Compound & Space group & Functional & Result \\
\hline
Nb5Si & Cmmm & GGA-PBEsol & cell volume 201.1 Å³; number of formula units Z 2 \\
Ti2RuCu & P4mm & GGA-PBEsol & cell volume 56.23 Å³; number of formula units Z 1 \\
ThSi2-type BaGe2 & I41/amd & vdW-DF-cx & cell volume (12 atoms) 326.9 Å³ \\
BeZn4S5 & I-4m2 & r²SCAN & cell volume (20 atoms) 369.6 Å³ \\
TaLaBa2O6 & P21/c & PET-MAD-S 1.6 (machine-learned potential) & cell volume (20 atoms) 323.2 Å³ \\
Be4KAs3 & P4/mmm & r²SCAN & cell volume 139.0 Å³; number of formula units Z 1 \\
Cu2NiSc3 & Cmmm & HSE & cell volume 201.7 Å³; number of atoms in the cell 12 \\
Ti6Ge2Si & P-62m & HISS+SOC & cell volume 141.2 Å³; number of atoms in the cell 9; volume per atom 15.68 Å³ \\